Formula & Space group & Method & Result \\
\hline
In$_2$Al$_4$P$_5$Sb & P3m1 & DFT (r2SCAN) & volume of the unit cell (Z = 1) 283.1 Å³ \\
half-Heusler titanium nickel stannide & - & DFT-PBEsol & cell volume 202.2 Å³; number of atoms in the cell 12; volume per atom 16.85 Å³ \\
SbO2 & Pna21 & DFT (r2SCAN) & volume of the unit cell 313.0 Å³; number of atoms in the cell 24; volume per atom 13.04 Å³ \\
Hf2ZrSi2 & Pmc21 & DFT (r2SCAN) & unit cell volume 182.0 Å³; number of atoms in the cell 10 \\
Ba3SrCu8Te8 & Pm & DFT (r2SCAN) & cell volume V (20 atoms) 511.2 Å³ \\
BiSbO2S & P21/m & r²SCAN+D4 & volume of the conventional unit cell (10 atoms) 211.1 Å³ \\
Ba$_4$BiAsO$_8$ & Cmmm & DFT (r2SCAN) & unit cell volume (Z = 2) 468.7 Å³; volume per atom 16.74 Å³ \\
LaOsSi3 & Fmm2 & DFT (r2SCAN) & unit cell volume (Z = 4) 367.2 Å³ \\
SrNi4Ga6 & P-6m2 & DFT (r2SCAN) & unit cell volume (11 atoms) 165.9 Å³ \\
MnGe$_2$F$_6$ & C2/c & r²SCAN+U & unit cell volume (Z = 4) 745.9 Å³ \\
ScPtNiIn & I$\bar{4}$m2 & optPBE-vdW & volume of the conventional unit cell 135.9 Å³; number of atoms in the cell 8 \\
zinc germanium dinitride & P$\bar{4}$m2 & DFT (r2SCAN) & cell volume V (Z = 1) 45.32 Å³ \\
La$_2$TaAsO$_8$ & Cm & revPBE & conventional cell volume (Z = 2) 324.6 Å³; volume per atom 13.52 Å³ \\
Tl2Hg3Te4 & C2/c & vdW-DF-cx & conventional cell volume (36 atoms) 1125 Å³ \\
BaCa$_2$S$_3$ & Immm & DFT-PBEsol & unit cell volume 318.6 Å³; number of formula units Z 2; volume per atom 26.55 Å³ \\
Zr$_6$PdZn & Pm$\bar{3}$ & DFT (r2SCAN) & unit cell volume (Z = 1) 164.6 Å³; volume per atom 20.57 Å³ \\
IrPt$_7$Ge$_2$Si$_6$ & Pm & DFT (r2SCAN) & conventional cell volume (16 atoms) 244.3 Å³ \\
yttrium platinum antimonide & P6$_3$mc & DFT (r2SCAN) & conventional cell volume 134.8 Å³; number of atoms in the cell 6 \\
SbAs$_3$Ag$_4$Se$_8$ & R$\bar{3}$m & r²SCAN+D3(BJ) & volume of the unit cell (hexagonal axes) 1036 Å³; number of formula units Z 3 \\
CaPr$_2$Sn$_2$ & P4/mbm & DFT (r2SCAN) & unit cell volume (10 atoms) 316.0 Å³ \\
CsBaZrF$_7$ & Cmcm & DFT (r2SCAN) & unit-cell volume (Z = 4) 820.8 Å³ \\
Mn$_6$Fe$_6$Co$_2$Ni & Cm & MACE-MPA-0 (machine-learned potential) & conventional cell volume 324.9 Å³; number of formula units Z 2 \\
SrInO$_2$(NO$_2$) & P$\bar{1}$ & DFT (r2SCAN) & volume of the conventional unit cell 385.8 Å³; number of atoms in the cell 28; volume per atom 13.78 Å³ \\
CuGaPCl & R3m & DFT-PBE & unit cell volume (hexagonal axes) 252.0 Å³; number of atoms in the cell 12 \\